Calculated properties

With r2SCAN+rVV10, we obtain for orthorhombic Sb2Se3 a volume of the conventional unit cell of 555.6 Å³ and a number of formula units Z of 4. With GGA-PBEsol, we obtain for ScMnSnN (space group P-6m2) a volume of the conventional unit cell (Z = 2) of 117.9 Å³. With optPBE-vdW, we obtain for Pt3Al5 (space group C2/m) a volume of the conventional unit cell of 252.1 Å³ and a number of atoms in the cell of 16. Calculations on BaSnO3 (space group Pnma) with r²SCAN yield a volume of the conventional unit cell (20 atoms) of 365.8 Å³. Calculations on Ta2WAl (space group P4/mmm) with optPBE-vdW yield a volume of the conventional unit cell of 68.47 Å³, a number of atoms in the cell of 4 and a volume per atom of 17.12 Å³. With PET-MAD-S 1.6 (machine-learned potential), we obtain for FrKScAgCl6 (space group F-43m) a volume of the conventional unit cell of 1127 Å³ and a number of formula units Z of 4. Calculations on TiRu2RhAl2 (space group Cmmm) with PET-OMAD-S (machine-learned potential) yield a volume of the conventional unit cell (Z = 2) of 161.5 Å³. With GGA-PBEsol, we obtain for AlB3N2P2 (space group R3m) a volume of the conventional unit cell (hexagonal axes) of 238.6 Å³ and a number of formula units Z of 3. With r2SCAN0, we obtain for orthorhombic GeS2 (space group Fdd2) a volume of the conventional unit cell (Z = 24) of 1994 Å³. With GGA-PBEsol, we obtain for BeP2 (space group P21/c) a volume of the conventional unit cell of 383.7 Å³ and a number of atoms in the cell of 24. With r²SCAN, we obtain for SnGe (space group P63mc) a volume of the conventional unit cell of 115.0 Å³ and a number of atoms in the cell of 4. With r2SCAN+rVV10, we obtain for Pb15TcO16 (space group P4mm) a volume of the conventional unit cell (Z = 1) of 632.6 Å³. With N12, we obtain for CuBO2 (space group C2/m) a volume of the conventional unit cell (16 atoms) of 174.6 Å³ and a volume per atom of 10.91 Å³. With r²SCAN, we obtain for K2NaSrCaY3Mn4O16 (space group P-1) a volume of the conventional unit cell of 675.4 Å³ and a number of formula units Z of 2. With r2SCAN+D3(BJ)-ATM, we obtain for Sc2In2Ga3N7 (space group R3m) a volume of the conventional unit cell (hexagonal axes) of 453.6 Å³ and a number of formula units Z of 3. Calculations on MgHg4S5 (space group R3m) with HSE yield a volume of the conventional unit cell (hexagonal axes) of 758.7 Å³, a number of formula units Z of 3 and a volume per atom of 25.29 Å³. With r2SCAN+rVV10, we obtain for PtSi2As2 (space group Cc) a volume of the conventional unit cell of 736.0 Å³ and a number of atoms in the cell of 40. Calculations on Mg2HgF6 (space group R3) with HSE yield a volume of the conventional unit cell (hexagonal axes, 27 atoms) of 352.4 Å³. With r2SCAN+D4, we obtain for C5H6S2Cl2 (space group P21/m) a volume of the conventional unit cell (Z = 2) of 381.6 Å³. With r²SCAN, we obtain for Ce5CuSn3 (space group P63/mcm) a volume of the conventional unit cell (18 atoms) of 524.9 Å³. Calculations on LaRe3Si2 (space group P6/mmm) with SevenNet-l3i5 (machine-learned potential) (remark: doubtful: it relaxed to a cell whose proportions differ from the given one's by over 8%) yield a volume of the conventional unit cell (6 atoms) of 106.3 Å³ and a volume per atom of 17.72 Å³. Calculations on RbAuTe (space group Cmcm) with r2SCAN+rVV10 yield a volume of the conventional unit cell (Z = 4) of 467.8 Å³. Calculations on YLu5Ru4In2 (space group I4/mmm) with r2SCAN+SOC yield a volume of the conventional unit cell (24 atoms) of 494.4 Å³ and a volume per atom of 20.60 Å³. With HISS, we obtain for Pt6In2N (space group Fm-3m) a volume of the conventional unit cell of 552.4 Å³ and a number of formula units Z of 4. Calculations on Ba3In2O4S2 (space group I4/mmm) with r²SCAN yield a volume of the conventional unit cell (Z = 2) of 442.9 Å³. Calculations on Au7P10I (space group P-62m) with r²SCAN yield a volume of the conventional unit cell of 378.7 Å³ and a number of atoms in the cell of 18. Calculations on BiFeO3 (space group P4mm) with rev-vdW-DF2 yield a volume of the conventional unit cell of 65.53 Å³ and a number of formula units Z of 1. Calculations on AgIn3 (space group P-3m1) with AM05 yield a volume of the conventional unit cell of 92.94 Å³ and a number of formula units Z of 1. With SCAN+rVV10, we obtain for TaNi3 (space group Fmmm) a volume of the conventional unit cell of 188.5 Å³ and a number of formula units Z of 4. With r²SCAN, we obtain for zinc-blende InBi a volume of the conventional unit cell of 308.7 Å³, a number of formula units Z of 4 and a volume per atom of 38.58 Å³. Calculations on Y3PdAg2 (space group P4/mmm) with mBEEF yield a volume of the conventional unit cell of 139.0 Å³, a number of formula units Z of 1 and a volume per atom of 23.16 Å³. Calculations on NaAgS (space group F-43m) with r2SCAN+rVV10 yield a volume of the conventional unit cell of 242.3 Å³, a number of atoms in the cell of 12 and a volume per atom of 20.19 Å³.